Computed values

ScZrCoNi$_{2}$ZnSb$_{3}$ [P3m1] | r2SCAN+rVV10 | mean energy of a set of vacancies: 1.83 eV
Fe$_{5}$Al$_{2}$Si [I4/mmm] | DFT (r2SCAN) | mean energy of a set of vacancies: 0.83 eV
ZrFe3Ge2 [P63/mmc] | DFT (r2SCAN) | mean energy of a set of vacancies: 1.08 eV
Sr$_{2}$Cu$_{5}$Al$_{5}$ [Cmmm] | DFT (r2SCAN) | mean energy of a set of vacancies: 1.35 eV
TiNb$_{2}$Co$_{2}$NiSi$_{3}$ [P2$_{1}$/c] | DFT (r2SCAN) | mean energy of a set of vacancies: 2.61 eV
NbSiSb [P4/nmm] | DFT (r2SCAN) | mean energy of a set of vacancies: 2.26 eV
FeCuAl [P4/nmm] | DFT (r2SCAN) | mean energy of a set of vacancies: 1.12 eV
Ca2Al7 [R-3m] | DFT-LDA | mean energy of a set of vacancies: 0.56 eV